With r²SCAN, we obtain for UTa<sub>3</sub> (Fm-3m, #225) a unit cell volume (16 atoms) of 303.7 Å³.

Calculations on NaAuSe (Cmcm, #63) with r²SCAN yield a cell volume V of 302.4 Å³ and a number of atoms in the cell of 12.

Calculations on U<sub>8</sub>VMo<sub>2</sub>Tc (Imm2, #44) with r2SCAN+rVV10 yield a unit cell volume of 418.6 Å³ and a number of formula units Z of 2.

With MACE-MPA-0 (machine-learned potential), we obtain for CaYAuAg (F-43m, #216) a unit cell volume of 385.6 Å³ and a number of atoms in the cell of 16.

With GGA-PBE, we obtain for ScNbO4 (Pmn21) a volume of the conventional unit cell (Z = 2) of 141.8 Å³.

With HSE, we obtain for GaAlSb2 (Pmm2) a unit cell volume of 349.9 Å³, a number of formula units Z of 3 and a volume per atom of 29.16 Å³.

Calculations on ordered YTe<sub>1.25</sub>Se<sub>0.75</sub> (Fmm2, #42) with GGA-PBEsol yield a volume of the conventional unit cell of 1234 Å³ and a number of atoms in the cell of 48.

Calculations on W<sub>2</sub>CrMoO<sub>12</sub> (P4, #75) with SevenNet-l3i5 (machine-learned potential) yield a volume of the conventional unit cell (Z = 1) of 221.7 Å³.

Calculations on A15 Nb<sub>3</sub>Si (Pm-3n, #223) with r²SCAN yield a cell volume (Z = 2) of 132.5 Å³.

Calculations on WAgNi<sub>4</sub> (F-43m, #216) with r2SCAN+rVV10 yield a cell volume of 287.1 Å³, a number of formula units Z of 4 and a volume per atom of 11.96 Å³.

Calculations on RbLiIn<sub>2</sub>O<sub>4</sub> (R-3m, #166) with r²SCAN yield a volume of the unit cell (hexagonal axes) of 315.6 Å³ and a number of formula units Z of 3.

Calculations on BaLaAu<sub>4</sub> (P6/mmm, #191) with MACE-MPA-0 (machine-learned potential) yield a cell volume (Z = 1) of 163.9 Å³.

With GGA-PBEsol, we obtain for Co<sub>6</sub>Pd (C2/m, #12) a conventional cell volume of 155.6 Å³, a number of formula units Z of 2 and a volume per atom of 11.11 Å³.

With r²SCAN, we obtain for K<sub>2</sub>Ti<sub>2</sub>O<sub>5</sub> (C2/m, #12) a volume of the conventional unit cell (18 atoms) of 280.4 Å³ and a volume per atom of 15.58 Å³.

With GGA-PBEsol, we obtain for Pb<sub>2</sub>RuTaO<sub>6</sub> (P4/mmm, #123) a volume of the unit cell (10 atoms) of 127.5 Å³.

With GGA-PBEsol, we obtain for LaCo<sub>2</sub>Si (R-3m, #166) a unit cell volume (hexagonal axes) of 202.4 Å³ and a number of formula units Z of 3.